BaScSnF (P4/nmm) by r²SCAN -> elastic constant C33 43.47 GPa, elastic constant C44 23.10 GPa, Poisson's ratio (Hill average) 0.277, longitudinal speed of sound in a polycrystal 3.763 km/s, transverse speed of sound in a polycrystal 2.090 km/s, elastic Debye temperature 229.1 K
Sc$_5$Cu$_3$ (P4/mmm) by r²SCAN -> electrons per atom (filled shells, Sc 3d) 1.9, band centre from the Fermi level (filled shells, Sc 3d) -1.49 eV, electrons per atom (filled shells, Cu 3d) 9.7, band centre from the Fermi level (filled shells, Cu 3d) -3.39 eV
HgZnSe$_2$ (Pmn2$_1$) by r2SCAN and r2SCAN+rVV10 -> highest polar longitudinal frequency 233 cm-1
ε-TiO, ε$_{biax}$ = +4.5% in the (0001) plane, all other strains zero by GFN1-xTB (tight binding) -> lowest optical phonon at the zone centre (negative if imaginary) 40.39 cm⁻¹
Ge8Se7S (Cc) by optB86b-vdW -> barrier to sliding 1.65 meV/Å²
Cu2NbO3 (P-1) by r²SCAN -> volume 13.4 Å³/atom
SrCa$_2$Si$_3$O$_9$ (P$\bar{1}$) by r²SCAN -> shear modulus 48.1 GPa, Young's modulus 121 GPa, Poisson ratio 0.26, density 3.43 g/cm³, hydrostatic bulk modulus 82.8 GPa, universal anisotropy index 0.50
AlGeO$_3$ (P$\bar{3}$1m), CB electrons by HSE06 with spin–orbit coupling -> Seebeck coefficient at 600 K (doping 1e+18 per cm³) -475 μV/K, Seebeck coefficient at 600 K (doping 1e+19 per cm³) -280 μV/K, Seebeck coefficient at 600 K (doping 1e+20 per cm³) -112 μV/K
CdS (P4$_2$/mnm) by r2SCAN+rVV10 -> hydrostatic bulk modulus 54.4 GPa; vs expt.: CdS (P63mc): bulk modulus = 62 GPa
ScSn$_5$ (Cmmm) by r²SCAN -> width of hyperbolic range 0.00 eV, mean interband ε2 from 800 to 2500 nm 78
AsGaO$_2$S (P4mm) by MACE-MPA-0 (machine-learned potential) -> energy of formation -1.05 eV/atom
CsCuTe$_4$ (P2$_1$3) by r2SCAN+rVV10 -> energy of formation -0.32 eV/atom
Nb (Im$\bar{3}$m), -3% [001] uniaxial strain by PBEsol+SOC -> density of states within about 0.2 eV of the Fermi level 1.534 states/eV per atom, mean Fermi velocity 5.442 10⁵ m/s, energy relative to the unstrained cell 7.842 meV/atom, uniaxial stress, positive in tension -4.408 GPa
Ag$_2$BeSnTe$_4$ (I$\bar{4}$) by HSEsol -> calculated least direct gap 1.22 eV, density 6.07 g/cm³, energy above competing phases -7 meV/atom
Ni$_3$AuCu$_2$ (P6/mmm) by r²SCAN (remark: doubtful) -> net moment 0.23 μB/atom
C10H14DyN3O10 (P-1) by r2SCAN+rVV10 -> mean Bader basin volume (N) 11.3 Å³, mean Bader basin volume (H) 5.6 Å³, mean Bader basin volume (Dy) 12.7 Å³, mean Bader basin volume (C) 9.7 Å³, mean Bader basin volume (O) 14.4 Å³